compound & space group & system & functional & result \\
\hline
EuPS$_3$ & P2$_1$/c, #14 & at 300 K & DFT-r2SCAN & frequency below which heat is carried in 100 nm grains (50%) 35 cm-1; frequency below which heat is carried in 100 nm grains (90%) 65 cm-1 \\
La$_2$Ag$_4$Ga$_3$Sn & P$\bar{4}$m2, #115 & - & DFT-r2SCAN & electrons per atom (filled shells, La 5d) 2.1; band centre from the Fermi level (filled shells, La 5d) -2.04 eV; electrons per atom (filled shells, La 4f) 0.1; band centre from the Fermi level (filled shells, La 4f) -1.56 eV; electrons per atom (filled shells, Ag 4d) 9.7; band centre from the Fermi level (filled shells, Ag 4d) -5.26 eV \\